Calculated properties

Sr8Y (I4/mmm) by DFT (r2SCAN) → magnetic moment per formula unit 0.56 μB
copper silver selenide (P4/nmm) by r2SCAN+rVV10 → net magnetic moment 0.00 μB per formula unit
tricalcium silicate (P4/ncc) by DFT (r2SCAN) → net moment 0.00 μB per formula unit
B2Mg2Rh5Zn (P4/mbm) by DFT (r2SCAN) → net magnetic moment 0.00 μB per formula unit